Simulation summary

Ba₃Al₂As₄ (Pnma, No. 62)
functional: r2SCAN+rVV10
elastic stiffness constant C11: 72.1 GPa
elastic stiffness constant C12: 24.0 GPa
elastic stiffness constant C13: 29.0 GPa
elastic stiffness constant C22: 72.8 GPa
elastic stiffness constant C23: 25.7 GPa
elastic stiffness constant C33: 83.2 GPa

LaBi₃S₆ (P2₁/m, No. 11)
functional: r2SCAN+rVV10
elastic stiffness constant C46: 3.0 GPa

Sn₂GeF₆ (P1̄, No. 2)
functional: DFT (r2SCAN)
elastic stiffness constant C11: 21.9 GPa
elastic stiffness constant C12: 8.7 GPa
elastic stiffness constant C13: 5.4 GPa
elastic stiffness constant C22: 35.9 GPa
elastic stiffness constant C23: 4.9 GPa
elastic stiffness constant C33: 50.1 GPa

Sr₂Pd₄GeAs₃ (P4̄m2, No. 115)
functional: DFT (r2SCAN)
elastic stiffness constant C11: 133 GPa
elastic stiffness constant C12: 59.5 GPa
elastic stiffness constant C13: 84.2 GPa
elastic stiffness constant C33: 137 GPa
elastic stiffness constant C44: 33.2 GPa
elastic stiffness constant C66: 23.8 GPa

ordered Hf₀.₅Zr₀.₅C (P4/mmm, No. 123)
functional: DFT (r2SCAN)
elastic stiffness constant C11: 479 GPa
elastic stiffness constant C12: 125 GPa
elastic stiffness constant C13: 109 GPa
elastic stiffness constant C33: 498 GPa
elastic stiffness constant C44: 177 GPa
elastic stiffness constant C66: 193 GPa

La₃BiO₇ (Cmcm, No. 63)
functional: DFT (r2SCAN)
elastic stiffness constant C11: 234 GPa
elastic stiffness constant C12: 88.0 GPa
elastic stiffness constant C13: 112 GPa
elastic stiffness constant C22: 166 GPa
elastic stiffness constant C23: 52.8 GPa
elastic stiffness constant C33: 213 GPa

Ca₅(BO₃)₃F (Cm, No. 8)
functional: DFT (r2SCAN)
elastic stiffness constant C44: 17.7 GPa
elastic stiffness constant C55: 38.7 GPa
elastic stiffness constant C66: 52.0 GPa
elastic stiffness constant C15: 2.8 GPa
elastic stiffness constant C25: -2.0 GPa
elastic stiffness constant C35: 4.1 GPa

TaCo₃Ga₂ (P3̄m1, No. 164)
functional: DFT (r2SCAN)
elastic stiffness constant C11: 349 GPa
elastic stiffness constant C12: 156 GPa
elastic stiffness constant C13: 117 GPa
elastic stiffness constant C33: 359 GPa
elastic stiffness constant C44: 90.2 GPa
elastic stiffness constant C14: -26.3 GPa